| Compound | Symmetry | System | Theory | Remark | Hole conductivity effective mass (directional harmonic mean) [m_0] |
|---|---|---|---|---|---|
| MgGa2GeN4 | Pmm2 | - | mBJ | doubtful | 1.422 |
| Sr2Ca2IBr7 | Cm | - | LDA | - | 0.807 |
| Sr3HfSnO7 | I4mm | - | revTPSS | - | 1.323 |
| orthorhombic Y<sub>3</sub>TaSe<sub>7</sub> | Cmcm, No. 63 | - | r²SCAN-L | doubtful | 0.284 |
| orthorhombic AlBN<sub>2</sub> | Pmm2, No. 25 | at p = 8 GPa | rev-vdW-DF2 | - | 1.218 |
| tetragonal Rb<sub>3</sub>NbO<sub>4</sub> | I-42m, No. 121 | - | SCAN | - | 4.030 |
| hexagonal Li<sub>2</sub>Sr<sub>2</sub>PAs | P-6m2, No. 187 | - | HLE16 | - | 0.405 |
| trigonal CsKBa<sub>2</sub>Sb<sub>2</sub> | P-3m1, No. 164 | superlattice with 1/1 periodicity | GGA-PBEsol | doubtful: the gap is so narrow that the bands may be inverted | 0.151 |
| monoclinic Zr<sub>4</sub>Fe<sub>2</sub>Pd<sub>2</sub>Bi<sub>3</sub>Sb | C2, No. 5 | - | r²SCAN | - | 1.255 |
| orthorhombic PtF<sub>2</sub>Br<sub>2</sub> | Cmmm, No. 65 | - | HSE06+D3(BJ) | doubtful | 1.093 |
| β-cristobalite silicon dioxide | I-42d, No. 122 | - | HSE06 | doubtful: two programs disagree under PBEsol | 2.494 |
| cubic PbSrInSbO<sub>6</sub> | F-43m, No. 216 | - | MS2 | doubtful | 1.259 |